[r2SCAN+rVV10 with HSE06 band edges] hexagonal Ti(101̄0)/tetragonal SnO₂(101) interface (remark: this method failed a lab check: a barrier's change between two metals on one substrate): Φ_Bn = -0.30 eV, Φ_Bp = 3.15 eV
[r2SCAN with HSE06 band edges] Ru on CdSe(0001) (remark: this method failed a lab check: a barrier's change between two contacts on one III–V crystal; this method failed a lab check: a barrier's change between two nitrides or other such compounds on Si or Ge): Φ_Bn = -0.531 eV, Φ_Bp = 1.95 eV
[r2SCAN+rVV10 with HSE06 band edges] tetragonal Zr₃Te(100)/cubic ZnS(110) interface (remark: this method failed a lab check: a barrier's change between two metals on one substrate): Φ_Bn = 1.43 eV, Φ_Bp = 1.98 eV
[r2SCAN+rVV10 with HSE06 band edges] Fm-3m Al(111) on Fm-3m Li2O(111) (remark: this method failed a lab check: a barrier's change between two metals on one substrate): Φ_Bn = 2.46 eV, Φ_Bp = 4.21 eV